Computed values

Task: estimate the r²SCAN result for Pd3Rh2Y (#65).
Answer: incompressibility 171 GPa

Q: What does r²SCAN give for AgPd6Mn2 (#12)?
A: The incompressibility is 153 GPa.

Q: What does r²SCAN give for WBa2O5 (#36)?
A: The incompressibility is 56 GPa.

Q: What does MACE-MPA-0 (machine-learned potential) give for PtPbBiO6 (P312)?
A: The incompressibility is 50 GPa.

Task: estimate the GGA-PBEsol result for AlCaF6 (#225).
Answer: incompressibility 61 GPa

Q: What does r²SCAN give for Ru5TaZr2Si2 (#127)?
A: The incompressibility is 235 GPa.

Task: estimate the r²SCAN result for K3SiF7 (#127).
Answer: incompressibility 36 GPa

Q: What does r²SCAN give for CuCo4Sc5 (#123)?
A: The incompressibility is 98 GPa.

Task: estimate the r²SCAN result for Ta2Nb2In (C2/m).
Answer: incompressibility 163 GPa

Q: What does LDA give for TiTaSb (I4/mmm)?
A: The incompressibility is 147 GPa.

Q: What does r²SCAN give for BaGe2P2 (P42mc)?
A: The incompressibility is 54 GPa.

Task: estimate the r²SCAN result for VZn2N3 (#36).
Answer: incompressibility 171 GPa